With DFT-PBEsol, we obtain for ScCuSe2 [P-3m1] (remark: doubtful: the gap is so narrow that the bands may be crossed or inverted) a calculated direct gap E<sub>g</sub>,dir of 0.599 eV. Calculations on ScInW<sub>2</sub>O<sub>8</sub> [No. 164] (under an applied pressure of 2 GPa) with hybrid DFT (HSE06) yield a calculated direct gap E<sub>g</sub>,dir of 4.019 eV. Calculations on Rb<sub>2</sub>SBr<sub>4</sub> [No. 139] (shear strain of +4.5% between the [100] and [001] directions) with evGW@r2SCAN yield a calculated direct gap E<sub>g</sub>,dir of 5.184 eV. With DSH, we obtain for ZnSnCl<sub>6</sub> [No. 148] a calculated direct gap E<sub>g</sub>,dir of 4.127 eV. Calculations on Mg2HgZnTe4 [P3m1] with hybrid DFT (HSE06) yield a calculated direct gap E<sub>g</sub>,dir of 1.353 eV. Calculations on BClBrI [No. 11] ((010) in-plane biaxial strain of +1%, no out-of-plane cell relaxation) with rev-vdW-DF2 yield a calculated direct gap E<sub>g</sub>,dir of 3.336 eV. With SCAN, we obtain for the (001) surface of β-PbO2 [P42/mnm] (8.5 Å film) (remark: doubtful: the gap is so narrow that the bands may be crossed or inverted) a calculated direct gap E<sub>g</sub>,dir of 0.051 eV. Calculations on FrRb<sub>2</sub>VTe<sub>4</sub> [No. 121] with hybrid DFT (HSE06) yield a calculated direct gap E<sub>g</sub>,dir of 1.567 eV and a hole effective mass (harmonic mean over directions) of 0.891 m_0. With LDA (VWN), we obtain for Mg<sub>3</sub>CdO<sub>4</sub> [No. 47] (ε = +1.5% along [100], all other strain components zero) a calculated direct gap E<sub>g</sub>,dir of 2.628 eV. Calculations on Ga<sub>8</sub>P<sub>7</sub>As [No. 156] with DFT (r2SCAN) yield a calculated direct gap E<sub>g</sub>,dir of 1.428 eV. Calculations on RaBiO<sub>2</sub>I [No. 63] with DFT-PBEsol yield a calculated direct gap E<sub>g</sub>,dir of 2.980 eV. Calculations on C4Cl6Ge2O4Ru [P21/c] (at 2 GPa) with HSEsol yield a calculated direct gap E<sub>g</sub>,dir of 4.367 eV. Calculations on C6H7FO3 [P1] (at 4 GPa) with mBEEF yield a calculated direct gap E<sub>g</sub>,dir of 5.763 eV. Calculations on NaSrInF6 [P312] with hybrid DFT (HSE06) (remark: doubtful: two programs disagree under PBEsol) yield a calculated direct gap E<sub>g</sub>,dir of 7.842 eV. Calculations on Hf<sub>2</sub>N<sub>2</sub>S [No. 71] with DFT (LDA) yield a calculated direct gap E<sub>g</sub>,dir of 1.942 eV. With hybrid DFT (HSE06), we obtain for Si<sub>2</sub>Ge<sub>3</sub>C [No. 44] (under biaxial strain of +0.5% in the (001) plane) (remark: doubtful) a calculated direct gap E<sub>g</sub>,dir of 0.628 eV. Calculations on GaAl<sub>2</sub>BN<sub>4</sub> [No. 121] (under an applied pressure of 9 GPa) with hybrid DFT (HSE06) yield a calculated direct gap E<sub>g</sub>,dir of 4.394 eV. Calculations on BeCdHg<sub>4</sub>Zn<sub>2</sub>Te<sub>8</sub> [No. 8] (under an applied pressure of 4 GPa) with r2SCAN0 yield a calculated direct gap E<sub>g</sub>,dir of 1.812 eV. With DFT (r2SCAN), we obtain for the (010) surface of SrCaO4 [C2/m] (9.5 Å film) a calculated direct gap E<sub>g</sub>,dir of 2.739 eV. With hybrid DFT (HSE06), we obtain for Li2TlGaSe2Te2 [P1] a calculated direct gap E<sub>g</sub>,dir of 0.515 eV. With DFT-PBEsol, we obtain for CaGaAsO [No. 186] (shear strain of +2.25% between the [0001] and [1-100] directions) a calculated direct gap E<sub>g</sub>,dir of 1.620 eV. With r2SCAN+D4, we obtain for PSeCl [P3m1] (on the lattice of AsSeCl) a calculated direct gap E<sub>g</sub>,dir of 1.165 eV. Calculations on Y<sub>2</sub>SeO<sub>6</sub> [No. 121] with rMGGAC yield a calculated direct gap E<sub>g</sub>,dir of 4.833 eV. With HISS, we obtain for PbSnSSe [No. 6] a calculated direct gap E<sub>g</sub>,dir of 1.663 eV.